Within r2SCAN+rVV10, a-In–Sn–Zn–O (21 at.% In, 11.7 at.% Sn, 6.2 at.% Zn and 61.1 at.% O) (remark: a learned potential made the glass; this method failed its lab check; its conductivities tend to be low) is found to have a 100 K thermal conductivity by the Allen-Feldman (AF) method of 0.446 W/mK, a 150 K thermal conductivity by the Allen-Feldman (AF) method of 0.586 W/mK, a 200 K thermal conductivity by the Allen-Feldman (AF) method of 0.684 W/mK, a 250 K thermal conductivity by the Allen-Feldman (AF) method of 0.751 W/mK, a 400 K thermal conductivity by the Allen-Feldman (AF) method of 0.854 W/mK and a 500 K thermal conductivity by the Allen-Feldman (AF) method of 0.885 W/mK.